Calculated properties

Calculations on CuFeF₆ (R3̄) with hybrid DFT (HSE06) yield a magnetic moment per formula unit of 3.00 μB. Calculations on PaC (Fm3̄m) with r2SCAN+rVV10 yield a total magnetic moment of 0.00 μB per formula unit. With optB86b-vdW, we obtain for IrNi₄Ag (P3m1) (remark: another spin order may be lower) a total spin moment of 2.78 μB/formula unit. With DFT (r2SCAN), we obtain for TiTa₃O₆ (R3̄) a total magnetic moment of 0.00 μB/formula unit. With DFT (r2SCAN), we obtain for Ca₃Al₂P₄ (C2/c) a net moment of 0.00 μB/formula unit. Calculations on Mo₉Ge (P2₁/m) with DFT-PBEsol yield a total spin moment of 0.00 μB/formula unit. Calculations on KCr2F6 (Fdd2) with r2SCAN+U (remark: the magnetic order is undecided) yield a total spin moment of 7.00 μB/formula unit. With DFT (r2SCAN), we obtain for Mn₂Pt (I4₁/amd) a net magnetic moment of 0.00 μB per formula unit.